We ran DFT-r2SCAN on intermetallic BaCaGa3 (space group Cmcm) and found that its Ba 5p orbital occupancy per atom is 6.0, its Ba 5p-band center vs. E_F (occupied states) is -13.42 eV, its Ga 4s orbital occupancy per atom is 1.2, its Ga 4s-band center vs. E_F (occupied states) is -6.08 eV, its Ga 4p orbital occupancy per atom is 2.7 and its Ga 4p-band center vs. E_F (occupied states) is -1.84 eV.

When the platinum indium silicide Pt5InSi (space group P4/mmm) is calculated with PBEsol + SOC, the phonon energy at 50% accumulation of the 77 K electrical resistivity is 9.9 meV.

When intermetallic Sc3NbPd12 (space group P4/mmm) is calculated with DFT-r2SCAN, the average interband ε₂ between 800 and 2500 nm is 18.

We ran r2SCAN+rVV10 on the cesium beryllium protactinium sulfide CsBePaS4 (space group P21/m) and found that its E_f is -1.6 eV/atom.

When 3C-SiC(100) with an ErGa3 overlayer is calculated with DFT-r2SCAN, the γ_int is 1.66 J/m².

We ran r2SCAN+rVV10 on a Mo2C(101)/VN(100) stack and found that its work of separation is 3.00 J/m², its d_min (film–substrate) is 1.99 angstrom and its interfacial contact potential is 0.62 eV.

We ran DFT-r2SCAN on the (0001) surface of chromium niobium sulfide CrNb3S6 (space group P6322) (outermost layer half a layer of Cr, subsurface 3 S) and found that its surface energy γ is 0.8 J/m².

When intermetallic Ca2MgAg (space group Amm2) is calculated with DFT-r2SCAN, the volume-specific absorption cross-section σ_abs/V of a small sphere in H₂O (400–700 nm) is 60 μm²/μm³ and the volume-specific absorption cross-section σ_abs/V of a small sphere in H₂O (700–1350 nm) is 3.7 μm²/μm³.

We ran r2SCAN with HSE06's shift on amorphous SiC (atomic ratio Si:C = 76:24, 2.525 g/cc) (remark: a learned potential made the glass; this method failed a lab check: refractive index) and found that its refractive index at a wavelength of 633 nm is 3.936.

We ran PET-MAD-S 1.6 (machine-learned potential) on In2GeS (space group R-3m) and found that its volume is 22 Å3/atom.

We ran DFT-r2SCAN on BaMg3GeN4 (space group Cm) (for T = 300 K) and found that its κ_L is 6.7 W/m·K, its isotopically pure lattice thermal conductivity is 6.9 W/m·K, its κ_L at 100 nm grain size is 4.3 W/m·K, its phononic thermal diffusivity is 2.9 mm²/s, its heat capacity at constant volume (C_v) is 2.32 MJ/(m³ K) and its C_v-weighted anharmonic phonon linewidth as % of frequency is 1.4.

When LiCaSb (space group Pnma) is calculated with r2SCAN+rVV10, the G is 31 GPa and the modulus of elasticity is 74 GPa.

We ran DFT-r2SCAN on the yttrium platinum sulfide Y2PtS (space group R-3m) and found that its Y 4d orbital occupancy per atom is 2.0, its Y 4d-band center vs. E_F (occupied states) is -3.11 eV, its Pt 5d orbital occupancy per atom is 9.0, its Pt 5d-band center vs. E_F (occupied states) is -3.59 eV, its S 3p orbital occupancy per atom is 4.8 and its S 3p-band center vs. E_F (occupied states) is -4.54 eV.

We ran DFT-r2SCAN on a V_Co^× center in intermetallic CoRu (space group Pmma) (under cobalt-rich conditions) and found that its defect formation energy without geometry optimisation is 1.87 eV and its net moment change is 2.1 μB.

When C10H12ClN3O3S (space group Cc) is calculated with r2SCAN+rVV10, the E above hull is 281 meV per atom, the cohesive energy E_c is 4.65 eV/atom and the crystal density is 1.57 g cm⁻³.

We ran PET-OMat-S+D3(BJ) (machine-learned potential) on BaSO3 (space group P21/m) and found that its isotropic average of the lattice thermal conductivity tensor at room temperature is 2.265 W/m·K and its direction-averaged lattice contribution to the thermal conductivity at room temperature with every element isotopically pure is 2.284 W/m·K.

We ran DFT-r2SCAN on intermetallic Ti4V9 (space group R-3m) and found that its magnetic moment is 0.0 μ_B/atom.

When HgP2 (space group R3m) is calculated with r2SCAN + SOC (remark: The undoped crystal's own electrons and holes change the coefficient by 10 μV/K or more up to 10¹⁸ per cm³ at 600 K and up to 10¹⁹ at 900 K, and the second set's often at heavier doping and lower temperature too. Those values, of which some even have their sign reversed, hang on the gap, and on giving electrons and holes the same relaxation time. r2SCAN usually makes a gap too narrow. HSE06 gives these bands a gap of 0.66 eV), the undoped conductivity σ divided by scattering time τ at 600 K is 0.067 ×10¹⁸ per Ω m s and the undoped conductivity σ divided by scattering time τ at 900 K is 1.0 ×10¹⁸ per Ω m s.

We ran r2SCAN+rVV10 on C6H17AsN2O5 (space group P-1) and found that its d_NN(H–O) is 0.99 angstrom, its d_NN(H–N) is 1.07 angstrom, its d_NN(C–H) is 1.09 angstrom, its d_NN(C–N) is 1.47 angstrom and its d_NN(As–O) is 1.65 angstrom.

When amorphous SiO2/HfO2 with an oxide layer of 50% Li and 50% Mg is calculated with DFT-r2SCAN (remark: a learned potential made the glass), the threshold-voltage change (ΔV_TH) is -0.678 V, the extra thickness is 1.22 angstrom and the per-cation energy referenced to the corresponding crystalline oxide is -0.302 eV.

We ran DFT-r2SCAN on the yttrium cobalt copper germanide YCoCuGe2 (space group I-4m2) and found that its Ge 4s orbital occupancy per atom is 1.4, its Ge 4s-band center vs. E_F (occupied states) is -9.50 eV, its Ge 4p orbital occupancy per atom is 3.2 and its Ge 4p-band center vs. E_F (occupied states) is -3.66 eV.

When intermetallic Cr3Co (space group Pm-3n) is calculated with DFT (LDA), the electronic density of states near the Fermi level (within about 0.2 eV) is 1.836 states/eV per atom, the maximum local spin moment is 0.000 μB and the spin polarization ratio near the Fermi energy is -5.59 %.

We ran r2SCAN and r2SCAN+rVV10 on BaSrZnS3 (space group Pnma) and found that its frequency of the highest polar LO mode is 336 1/cm.

When 1T-SnSSe (+3% [11-20] uniaxial strain) is calculated with r2SCAN+rVV10, the volume is 25 Å3/atom.

We ran DFT-r2SCAN on the lithium aluminum selenide LiAlSe2 (space group Pna21) and found that its 1D u_rms(Li) at 0 K is 0.094 angstrom, its 1D u_rms(Al) at 0 K is 0.053 angstrom and its 1D u_rms(Se) at 0 K is 0.046 angstrom.

We ran r2SCAN+rVV10 on Cs4GeSb2Cl12 (space group R-3m) and found that its Ge-site V_zz is -0.155 ×10²¹ V/m², its quadrupole asymmetry parameter for germanium is 0.00, its magnitude of the Ge quadrupole coupling constant is 0.733 MHz, its highest Ge NQR frequency is 0.122 MHz, its Sb-site V_zz is -6.59 ×10²¹ V/m² and its quadrupole asymmetry parameter for antimony is 0.00.

When La2Au4Ge3Sb (space group P-4m2) is calculated with DFT-r2SCAN, the E_f is -0.6 eV/atom.

When the barium yttrium manganese oxide BaYMn2O5 (space group P4/mmm) is calculated with r2SCAN+U, the Ba 5p orbital occupancy per atom is 5.9, the Ba 5p-band center vs. E_F (occupied states) is -12.82 eV, the Y 4d orbital occupancy per atom is 1.2, the Y 4d-band center vs. E_F (occupied states) is -4.80 eV, the Mn 3d orbital occupancy per atom is 5.1 and the Mn 3d-band center vs. E_F (occupied states) is -4.03 eV.

When the calcium magnesium titanium oxide CaMgTi4O10 (space group Amm2) (-1% [001] uniaxial strain) is calculated with DD-r2SCANH, the calculated minimum direct band gap is 6.161 eV.

When the thallium tantalum sulfide Tl4Ta2S11 (space group P-1) is calculated with r2SCAN+rVV10, the elastic stiffness C24 is 1.2 GPa, the elastic stiffness C25 is 2.7 GPa, the elastic stiffness C26 is -3.9 GPa, the elastic stiffness C34 is 1.6 GPa, the elastic stiffness C35 is -4.8 GPa and the elastic stiffness C36 is 1.6 GPa.

We ran r2SCAN+U on hollandite-type MnO2 (for T = 300 K) and found that its lattice thermal conductivity along the a axis is 36 W/m·K, its κ_L along b is 36 W/m·K and its phonon thermal conductivity parallel to c is 110 W/m·K. Experimentally, it has a thermal conductivity of 0.65 W/(m K) (α, 300 K, n-type, hydrothermally synthesized sample).

When the uranium niobium oxide UNbO5 (space group P2221) is calculated with r2SCAN+U shifted to the HSE06 gap, the long-wavelength index of refraction is 2.17, the high-frequency dielectric constant is 4.70, the RI at 589 nm is 2.24, the double refraction at long wavelengths is 0.140, the birefringence Δn at 589 nm is 0.144 and the Abbe number (ν_d) is 23.